DFT results

crystal	space group	theory	remark	result
Bi2EuSrCs2	P-4m2, tetragonal	r2SCAN+U	-	mean spins with what they induce (Eu) 6.94 μB
TiP3O9	Cc, monoclinic	r2SCAN+U	-	mean spins with what they induce (Ti) 1 μB
PaMn2O6	I4/mmm, tetragonal	r2SCAN meta-GGA	-	mean spins with what they induce (Mn) 3.43 μB
CrMgSiO5	C2/c, monoclinic	r2SCAN+U	-	mean spins with what they induce (Cr) 2 μB
RuNiBi2O6	P2_1/c, monoclinic	r2SCAN meta-GGA	-	mean spins with what they induce (Ni) 1.85 μB; mean spins with what they induce (Ru) 1.84 μB
CuZr3Y3Te2	P-62m, hexagonal	r2SCAN meta-GGA	-	mean spins with what they induce (Zr) 0.15 μB; mean spins with what they induce (Cu) 0.12 μB
AlZnCo2	P4/mmm, tetragonal	r2SCAN meta-GGA	-	mean spins with what they induce (Co) 0.89 μB
VZr2Si2	P4/mbm, tetragonal	r2SCAN meta-GGA	-	mean spins with what they induce (V) 1.15 μB
ZrV	P4/nmm	r2SCAN meta-GGA	The state that began with all its spins parallel has lost its moments, and lies 73 meV per spin above this order in r2SCAN, which is far less than parallel spins do in the model. So its spins don't follow the model, and none of these values can be relied on	mean spins with what they induce (V) 2.68 μB
L21 GaTaFe2	-	r2SCAN meta-GGA	The state that began with all its spins parallel has lost its moments, and lies 14 meV per spin above this order in r2SCAN, which is far less than parallel spins do in the model. So its spins don't follow the model, and none of these values can be relied on	mean spins with what they induce (Fe) 1.48 μB
Mn3PtS8	R-3m	r2SCAN+rVV10	-	mean spins with what they induce (Mn) 3 μB
V2MnK2O7	P-42_1m, tetragonal	r2SCAN+U	-	mean spins with what they induce (Mn) 5 μB